Formula & Space group & System & Functional & Remark & Result & measured \\
\hline
Ag5BiSe5 & C2/m & - & r2SCAN & - & imaginary part of the dielectric constant due to interband transitions at 3 eV 13; imaginary part of the dielectric constant due to interband transitions at 5 eV 7.0 & - \\
MgAuAl$_{2}$ & Cmcm & - & r2SCAN & - & volume per atom 17.9 Å³ per atom & - \\
Ba$_{9}$Bi$_{3}$N$_{2}$ & P$\bar{3}$m1 & - & r2SCAN+rVV10 & - & bulk modulus K 29 GPa & - \\
Sc$_{4}$Sb$_{3}$S & Cmmm & - & r2SCAN+rVV10 & - & volume per atom 23.2 Å³ per atom & - \\
Na$_{3}$HfV$_{2}$S$_{6}$ & C2/m & - & r2SCAN & - & largest on-site spin moment (sphere-integrated) 2.03 μB & - \\
MgSc2Co2 & Immm & at 1.5 GPa & PET-OMat-S (machine-learned potential) & without LO-TO splitting & top zone-centre optical mode 333 cm⁻¹ & - \\
Ti5Fe4Ga & P4/mmm & (101) surface, 8.6 Å film & r2SCAN & - & E$_{surf}$ 2.76 J m-2 & - \\
Sr$_{3}$AlSb$_{3}$ & Pnma & - & r2SCAN+rVV10 & - & principal component of the electric field gradient at the aluminum site -0.55 ×10²¹ V/m²; asymmetry parameter of the electric field gradient at Al 0.69; abs(C$_{Q}$) for Al 1.96 MHz; maximum aluminum nuclear quadrupole resonance (NQR) frequency 0.546 MHz & - \\
spinel CdAl$_{2}$S$_{4}$ & - & - & r2SCAN & - & bulk/shear modulus ratio 2.44; speed of longitudinal sound waves 6.18 km s⁻¹; transverse elastic wave velocity v$_{t}$ 3.18 km s⁻¹; average speed of sound 3.56 km s⁻¹; Debye temperature 394 K; minimum lattice thermal conductivity 0.96 W/mK & - \\
ScGaO$_{3}$(102) slab & Pnma & against: SiC & band alignment (HSE06, as a correction to r2SCAN) & about 0.6 eV less on a face of like energy & hole barrier height Φ$_{h}$ from cubic-phase SiC (HSE06) 1.96 eV; lower of the HSE06 electron and hole injection barriers from cubic SiC at the lowest-energy surface 1.96 eV & - \\
ScCo4Au & F-43m & - & LDA & - & heat of formation -0.23 eV per atom & - \\
ZnSb$_{2}$ & P4$_{1}$2$_{1}$2 & temperature: 900, bands: hse06, carriers: electrons, doping: 19 & strained cells' levels (r2SCAN, without spin-orbit coupling) & - & CBM deformation potential E$_{def}$ 1.6 eV & - \\
Ti3RhCo5Ir3 & P2/m & - & HSE06 & - & mean density of states in a window of roughly ±0.4 eV centred on E$_{F}$ 0.525 states/eV per atom & - \\
MgZr$_{2}$ & Cmcm & - & r2SCAN & - & unscreened Drude plasma frequency ħω_p 2.65 eV; minimum unscreened plasma energy over polarizations 1.84 eV; lowest plasmon frequency 14.03 eV; Q$_{LSP}$ (−ε′/ε″) at 633 nm 0.17; fraction of incident sunlight absorbed by an opaque specimen 38 %; daylight transmittance of a 10 nm film 22 % & - \\
MgCdSi$_{2}$As$_{4}$(110) slab & I$\bar{4}$ & outermost layer As, subsurface MgSi, from the bulk band edges & HSE06 & - & surface electron affinity 3.52 eV & - \\
Y$_{2}$Ga$_{3}$ & Fdd2 & - & r2SCAN & - & optical reflectivity R at 450 nm 48 %; optical reflectivity R at 550 nm 55 %; optical reflectivity R at 633 nm 56 %; optical reflectivity R at 650 nm 56 % & - \\
RbScF2Br2 & P4/mmm & - & r2SCAN & - & a-axis lattice constant 4.069 Å; c-axis length 9.152 Å; mass density 3.596 g cm⁻³; mean nearest-neighbour distance 2.479 Å; ⟨d$_{NN}$⟩ for Br 2.653 Å & - \\
Ga$_{3}$VO$_{7}$ & R3m & at 300 K & r2SCAN & - & a-axis phonon thermal conductivity κ$_{ph}$ 4.1 W/mK; κ$_{L}$,b 4.1 W/mK; phonon thermal conductivity parallel to c 4.0 W/mK & - \\
Co5Pt4 & I4/mmm & - & r2SCAN & - & magnetic moment on the platinum atom 0.36 μB & - \\
PtAg$_{3}$ & Pm$\bar{3}$m & +2% uniaxial strain along [001] & WC & - & lowest zone-center optical phonon frequency (negative if imaginary) 113.2 cm⁻¹ & - \\
Bi$_{2}$Se$_{3}$ & C2/m & - & r2SCAN+rVV10 & - & electron density-of-states effective mass 0.36 m₀; conduction band effective density of states N$_{c}$ at 300 K 5.4e+18 cm^-3; gap to the next-higher conduction band 1.00 eV; hole eff. mass 0.87 m₀; hole DOS mass m$_{dh}$ 1.8 m₀; hole effective density of states (Nv) at 300 K 6.3e+19 cm^-3 & Bi2Se3 (R-3m): hole mass 0.125 m_e \\
OsW$_{7}$S$_{16}$(001) slab & Cm & - & r2SCAN+rVV10 & - & E$_{surf}$ 0.19 J m-2 & - \\
Zr$_{5}$S$_{2}$(111) slab & C2/c & - & r2SCAN & - & E$_{surf}$ 1.54 J m-2 & - \\
Sr$_{2}$VO$_{4}$ & I4/mmm & start: r²SCAN & spin-polarised G0W0@r2SCAN (with PBEsol+U's spin-orbit coupling added) & - & CBM spin splitting (G0W0+SOC, r²SCAN starting point) 0.00 eV; position of the lowest empty d state relative to the CBM from r²SCAN-based G₀W₀ with spin-orbit coupling 0.00 eV & - \\